[DFT-r2SCAN] monoclinic Cu2Ge2AsP3 in C2: E_f = -0.07 eV/atom
[DFT-r2SCAN] tetragonal FeNiPd6 in P4/mmm: E_f = -0.07 eV/atom
[r²SCAN+rVV10 with HSE06 band edges] ZnAs2 (100)/Sr3BiN (110): conduction band offset of ZnAs2 with respect to Sr3BiN = -0.32 eV
[r²SCAN+rVV10 with HSE06 band edges] rhombohedral Cd4ZnSe5 in R3m, Fe_Zn, in the growth that favours it most: charge-state +1 formation energy (EF at the VB maximum) = -0.34 eV, charge-state 0 formation energy (EF at the VB maximum) = 0.28 eV, charge-state -1 formation energy (EF at the VB maximum) = 2.70 eV
[r²SCAN with HSE06 band edges] B1 magnesium oxide, Fe_i (remark: further charges may be stable): emission linewidth at 300 K for hole capture by the +1 charge state = 0.79 eV
[DFT-r2SCAN] TaRh3/BeTe (110) interface: specific interfacial energy = 0.82 J m-2
[MACE-MPA-0 (machine-learned potential)] triclinic Be2SnPbPAs3 in P1: bulk modulus K = 68 GPa
[MACE-MPA-0 (machine-learned potential)] monoclinic Mg2Al3InO8 in Cm (remark: without LO-TO splitting): highest Γ-point phonon frequency = 740 cm⁻¹
[DFT-r2SCAN] cubic ZrCo4Rh in F-43m: average Bader charge of Zr = 1.64 e, average Bader charge of Co = -0.23 e, average Bader charge of Rh = -0.73 e
[DFT-HSE06] tetragonal La3PN5 in I4/mcm: largest unsigned sphere-projected magnetic moment among nitrogen sites = 0.39 μB
[DFT-r2SCAN] rhombohedral CsCO3 in R-3c (remark: without LO-TO splitting): highest Γ-point phonon frequency = 1436 cm⁻¹
[M06-SX] Li2CdSnBr6 in R3, +0.75% biaxial strain in the (10-10) plane: calculated lowest direct bandgap = 3.816 eV
[DFT-r2SCAN] monoclinic Sc2Au6In in C2/m: average volume of scandium atoms by Bader partitioning = 10.4 Å³, average volume of gold atoms by Bader partitioning = 21.7 Å³, average volume of indium atoms by Bader partitioning = 16.4 Å³
[DFT-HSE06] monoclinic LiSrGaP2 in C2/m: calculated minimum direct energy gap = 1.58 eV, calculated E_gap with SO coupling = 1.43 eV
[r²SCAN+rVV10] P4/mmm NbRu(110) on C2/c Y2SiO5(20-1): shortest interfacial contact distance = 1.99 Å, interface dipole potential = 1.75 eV
[DFT-r2SCAN] orthorhombic Cu4Au3Ga in Immm: DOS at EF with SOC = 0.25 per eV per atom
[r²SCAN+U and HSE06] rhombohedral YBiFe2O6 in R3: 15 component of the elastic stiffness tensor in Voigt notation = -1.0 GPa
[DFT-r2SCAN] monoclinic Sc6Ge2SeS3 in C2/m: E_f = -1.70 eV/atom
[DFT-r2SCAN] SmPtSi in I41md: shear modulus = 44.2 GPa, Young modulus = 119 GPa, ν = 0.35, crystal density = 9.96 g/cm^3, modulus of hydrostatic compression = 126 GPa, universal anisotropy index A^U = 0.09
[DFT-HSE06] Si33.33O66.67 glass (at.%), vanadium substitutional on Si, mean over sites (remark: this method failed its lab check; a learned potential made the glass; HSE06 spreads holes too much in silica): effective Hubbard U in charge state 0 = 2.26 eV, effective Hubbard U in charge state -1 = 3.14 eV
[DFT-r2SCAN] hexagonal YHf3 in P6_3/mmc: number of 4d electrons per yttrium atom in filled states = 2.3, yttrium 4d band centre (filled states only, Fermi level at zero) = -1.50 eV, number of 5d electrons per hafnium atom in filled states = 3.0, hafnium 5d band centre (filled states only, Fermi level at zero) = -1.35 eV
[DFT-r2SCAN] monoclinic BaNi2S4 in P2_1/m, at 300 K: κph = 4.9 W/m·K, isotopically pure κph = 5.0 W/m·K, κL at 100 nm grain size = 3.3 W/m·K, phononic thermal diffusivity = 2.7 mm²/s, CV/V = 1.81 MJ/(m³ K), anharmonic linewidth/frequency (heat-capacity-weighted, %) = 1.1
[r²SCAN+rVV10] monoclinic Sc2SnPo4 in C2/m: energy above the ground-state hull = 45 meV atom⁻¹, crystal binding energy relative to isolated atoms = 3.89 eV/atom, crystal density = 7.31 g/cm^3, formation energy with SOC = -0.689 eV/atom
[r²SCAN shifted to the HSE06 gap] rhombohedral Ba4CaH10 in R-3m: real part of the refractive index at 589 nm with the electric field perpendicular to c = 1.90, nc(589 nm) = 1.91